Calculated properties

crystal & symmetry & measured & functional & result \\
\hline
LiSrRhF6 & P312 & - & r2SCAN & G 24 GPa; Young modulus 63 GPa \\
RbCa$_2$Cl$_5$ & C2/m & - & r2SCAN+rVV10 & G 6 GPa; Young modulus 15 GPa \\
Pt5Cu4Zn & P4/mmm & - & r2SCAN & G 66.4 GPa; Young modulus 180 GPa; Poisson coefficient 0.36; ρ$_{calc}$ 15.8 g/cc; bulk modulus B 210 GPa; universal anisotropic index 1.2 \\
CmZnPO & R-3m & - & r2SCAN & G 57 GPa; Young modulus 145 GPa \\
Sc$_3$RhInGa$_2$Ge$_2$ & Amm2 & - & r2SCAN & G 65.9 GPa; Young modulus 164 GPa; Poisson coefficient 0.24; ρ$_{calc}$ 6.51 g/cc; bulk modulus B 106 GPa; universal anisotropic index 0.17 \\
barium zirconium borate & R$\bar{3}$ & - & r2SCAN & G 41 GPa; Young modulus 108 GPa \\
NbMnRu$_2$ & P4/mmm & - & r2SCAN & G 112 GPa; Young modulus 289 GPa; Poisson coefficient 0.29; ρ$_{calc}$ 9.88 g/cc; bulk modulus B 228 GPa; universal anisotropic index 0.16 \\
Sr2NdBiO6 & P21/c & - & r2SCAN & G 60.3 GPa; Young modulus 155 GPa; Poisson coefficient 0.29; ρ$_{calc}$ 6.65 g/cc; bulk modulus B 122 GPa; universal anisotropic index 0.22 \\
YNbSi & I4/mmm & - & r2SCAN & G 41.2 GPa; Young modulus 110 GPa; Poisson coefficient 0.33; ρ$_{calc}$ 5.61 g/cc; bulk modulus B 106 GPa; universal anisotropic index 15 \\
Ti8Si & I4/mmm & - & r2SCAN & G 50 GPa; Young modulus 133 GPa \\
Cr$_2$Al & P$\bar{3}$m1 & Cr2Al (I4/mmm): density = 5.633 g/cm³ (X-ray) & r2SCAN & G 107 GPa; Young modulus 241 GPa; Poisson coefficient 0.13; ρ$_{calc}$ 5.39 g/cc; bulk modulus B 109 GPa; universal anisotropic index 0.88 \\
CaIr$_2$P & I4$_1$/amd & - & r2SCAN & G 80.8 GPa; Young modulus 210 GPa; Poisson coefficient 0.30; ρ$_{calc}$ 10.9 g/cc; bulk modulus B 173 GPa; universal anisotropic index 0.32 \\
MnInGaS$_4$ & R3m & - & r2SCAN+rVV10 & G 20.8 GPa; Young modulus 54.5 GPa; Poisson coefficient 0.31; ρ$_{calc}$ 4.04 g/cc; bulk modulus B 46.5 GPa; universal anisotropic index 0.46 \\
SrPdBi$_3$ & Pmn2$_1$ & - & r2SCAN+rVV10 & G 10.7 GPa; Young modulus 30.2 GPa; Poisson coefficient 0.41; ρ$_{calc}$ 9.21 g/cc; bulk modulus B 56.4 GPa; universal anisotropic index 1.0 \\
spiroffite (Mn$_2$Te$_3$O$_8$) & - & - & r2SCAN+U & G 24.6 GPa; Young modulus 62.0 GPa; Poisson coefficient 0.26; ρ$_{calc}$ 4.99 g/cc; bulk modulus B 43.5 GPa; universal anisotropic index 0.53 \\
La$_2$AgGa$_{10}$ & I4/mmm & - & r2SCAN & G 34.2 GPa; Young modulus 89.0 GPa; Poisson coefficient 0.30; ρ$_{calc}$ 6.90 g/cc; bulk modulus B 75.2 GPa; universal anisotropic index 1.2 \\